CaMnO2Br (C2/m) was studied in r2SCAN+U, where its electron effective mass equals 1.30 m₀.

Within r2SCAN+rVV10, KNaTlSb (F-43m, #216) is found to have a distance to the convex hull of 75 meV atom⁻¹, a cohesive energy of 2.17 eV atom⁻¹, a density of 5.30 g/cc and an energy of formation including the spin-orbit interaction of -0.364 eV atom⁻¹.

lithium hexachlorohafnate (Li2HfCl6) (R-3, #148) (uniaxial strain ε = -1% along [11-20]) was studied in optB88-vdW, where its theoretical lowest direct band-gap energy E_dir equals 4.137 eV.

Within PBEsol+SOC, the (100) face of NdRh2B2C (I4/mmm, #139) (3.8 Å thick film) is found to have an E_vac − E_F of 4.0 eV.

Within r²SCAN, HfTa3Si2 (Cmmm, #65) is found to have a formation energy from the elements of -0.7 eV atom⁻¹.

TaNbCN (C2, #5) was studied in PBEsol, where its DOS within ~0.4 eV of E_F equals 0.328 states/eV per atom and its energy per atom referenced to the C2/m atomic arrangement equals -0.158 meV atom⁻¹.

RbMnF4·H2O (C2/c, #15) was studied in r2SCAN+U, where its Rb RMS displacement per axis at 298 K equals 0.156 Å, its Mn RMS displacement per axis at 298 K equals 0.115 Å, its O RMS displacement per axis at 298 K equals 0.155 Å, its H RMS displacement per axis at 298 K equals 0.200 Å and its F RMS displacement per axis at 298 K equals 0.156 Å.

MgSn2Sb2 (Cmc21, #36) was studied in r2SCAN+rVV10, where its first-neighbor distance r(Mg–Sb) equals 2.90 Å and its first-neighbor distance r(Sn–Sb) equals 3.04 Å.

Within r²SCAN, BaSrZn10 (Pmmm, #47) is found to have an interband ε_2 at 3 eV of 11 and an interband ε_2 at 5 eV of 4.0.

Within HSE06, a vacancy on the O sublattice (VO) in trigonal yttrium oxide fluoride (remark: further charges may be stable) is found to have a zero-phonon line for hole capture in charge state +1 of 4.58 eV, a reorganisation energy λ for hole capture by a centre of charge +1 of 1.83 eV, a ⟨ħω⟩ (h⁺ capture, initial q = +1) of 41 meV, a lower-bound Huang-Rhys factor for capture of a hole by the defect with charge +1 of 44.7, a classical energy barrier for hole capture by multiphonon emission at charge +1 of 1.04 eV and a PL band maximum ħω_max for radiative capture of a VBM hole in charge state +1 of 2.75 eV.

Within G0W0+BSE, CH3SiNO (Pnma) is found to have an electron–hole binding energy of the lowest direct excitonic state of 2.700 eV, an optical gap (lowest bright exciton) of 7.682 eV and an index of refraction at 589 nm (excitons included) of 1.598.

Within r2SCAN+rVV10, La4Ir2Ag (R-3m, #166) is found to have a Drude plasma energy ħΩ_p of 2.97 eV, an rms electron group velocity at E_F of 3.80 ×10⁵ m/s, a ρλ of 23.6 ×10⁻¹⁶ Ω m², a min. plasma freq. of 2.72 eV, a largest principal plasma frequency of 3.08 eV and a ρλ along the most favorable axis of 23.2 ×10⁻¹⁶ Ω m².

Within r2SCAN+rVV10 shifted to the HSE06 gap, cubic rubidium lead trichloride is found to have a long-wavelength refractive index of 1.90, a high-frequency dielectric constant of 3.60, a refractive index n (λ = 589 nm) of 2.01, a direct absorption onset at α = 1 μm⁻¹ of 2.67 eV, a theoretical absorption edge offset above E_g of 0.02 eV and a direct absorption onset at α = 10 μm⁻¹ of 3.52 eV.

Within HSE06 with spin–orbit coupling, holes in Ca3Rh(CN)3 (P63/m, #176) is found to have a highest power factor normalised by the relaxation time at 300 K of 25 ×10¹⁰ W/(m K² s), a highest power factor normalised by the relaxation time at 600 K of 30 ×10¹⁰ W/(m K² s) and a highest power factor normalised by the relaxation time at 900 K of 26 ×10¹⁰ W/(m K² s).

The (100) face of double perovskite barium manganese tungstate (O termination above 2 Ba, from the bulk band edges) was studied in r2SCAN+U, where its VBM depth below vacuum equals 3.2 eV.

CdCl2-type CoCl2 (R-3m) was studied in PBE0, where its m_spin(Co) equals 2.69 μ_B. In the lab, CoCl2 (R-3m) shows an ordered moment of 3.1 μB (rhombohedral, for Co, neutron diffraction).

KSbB2O6 (Cc, #9) (for T = 300 K) was studied in r²SCAN, where its median velocity of the phonons responsible for heat conduction equals 3.7 km/s.

Within evGW0@r2SCAN, Pb2Hg4Se3S3 (P1, #1) (biaxially strained by +3% in the (001) plane, cell otherwise fixed) is found to have a theoretical VBM–CBM gap of 2.1 eV.

K2MnZr3S8 (R3m) was studied in r2SCAN+rVV10, where its Weiss temperature θ_W equals -43 K.

Within r2SCAN+rVV10, Ag2SbTeSe2 (Cmc21, #36) is found to have an electric field gradient (EFG) V_zz at silver nuclei of 5.65 ×10²¹ V/m², a η_Q(Ag) of 0.33, an electric field gradient (EFG) V_zz at antimony nuclei of -7.74 ×10²¹ V/m², a η_Q(Sb) of 0.07, a magnitude of e²qQ/h at the Sb site of 102 MHz and a maximum antimony nuclear quadrupole resonance (NQR) frequency of 30.4 MHz.

Within r²SCAN, SrPdPt3B (P6/mmm, #191) is found to have a B_0 of 158 GPa.

A vacancy on the O sublattice (VO) in distrontium stannate (Sr2SnO4) (Cmce, #64) (8f site at (0, 0.16, 0.05), most favorable growth conditions for the defect) was studied in r2SCAN with HSE06 band edges (remark: further charges may be stable), where its ΔH_f (E_F = E_VBM + E_g/2) equals 0.30 eV.

Within r2SCAN+SOC, LaAl2Sb (P4/mmm, #123) is found to have a V/N of 24 Å³/atom.

Within PBEsol, KBeP (P63/mmc, #194) is found to have a formation energy from the elements of -0.4 eV atom⁻¹.

C54H58Sn2 (P-1, #2) was studied in rVV10, where its V/N equals 9 Å³/atom.

Within r2SCAN with spin–orbit coupling, potassium metaplumbate (K2PbO3) (Pnma, #62) is found to have a VB spin splitting of 0.00 meV, a valence-band spin-splitting strength α_v of 0.00 eV Å, a spin splitting of the conduction band of 0.00 meV and a k-linear conduction-band spin-splitting coefficient of 0.00 eV Å.

Within r2SCAN+rVV10, Sm2SeCl4 (C2/c, #15) is found to have an effective electron mass at 26° to the [101] direction of 1.6 m₀, a conduction-band effective mass along b of 2.0 m₀ and an effective electron mass at 14° to the [10−1] direction of 7.1 m₀.

Li substituting for Zn (LiZn) in ZnGa2SiAs4 (I-42m, #121) was studied in r2SCAN with HSE06 band edges, where its (0/−) acceptor level above the valence band equals 0.02 eV and its (0/−) acceptor level below the conduction band equals 1.66 eV.

Within r2SCAN with HSE06 band edges, Br substituting for Se (BrSe) in wurtzite beryllium selenide (P63mc, #186) is found to have a (+/−) transition level above the valence band of 3.06 eV and a (+/−) transition level below the conduction band of 1.06 eV.

The (010) face of beta-chromic arsenate (half a plane of Cr termination above O, from the bulk band edges) was studied in r2SCAN+U, where its VBM depth below vacuum equals 6.2 eV.

Within r2SCAN+rVV10, C13H10ClN3OS (P-1, #2) is found to have an average atomic basin volume of carbon from Bader analysis of 9.6 Å³, an average atomic basin volume of hydrogen from Bader analysis of 5.6 Å³, an average atomic basin volume of oxygen from Bader analysis of 19.0 Å³, an average atomic basin volume of nitrogen from Bader analysis of 13.5 Å³, an average atomic basin volume of sulfur from Bader analysis of 30.7 Å³ and an average atomic basin volume of chlorine from Bader analysis of 29.7 Å³.

Within r2SCAN+SOC, the (11-20) face of HfTaSi2C4 (P3m1, #156) (4.9 Å thick film) is found to have an E_vac − E_F of 3.8 eV.